Simulation summary

Q: What does GGA-PBEsol give for hexagonal Ga2S3 (P61) (+1% biaxial strain in the (0001) plane)?
A: The lowest ω_opt(Γ) (< 0 if imaginary) is 42.65 1/cm, the ⟨ε∞⟩ is 6.189, the direction-averaged n(0) is 2.488 and the birefringence (ne − no) is 0.041.
In the lab, unstrained Ga2S3 (β, monoclinic, Cc) shows a size of the birefringence of 0.0239 (single crystal). In the lab, unstrained Ga2S3 (γ, F-43m) shows an electronic permittivity of 5.8 (298 K, infrared reflectivity).